DFT results

- PtSbS (space group P213): r²SCAN conventional cell volume 243.3 Å³, number of formula units Z 4, volume per atom 20.27 Å³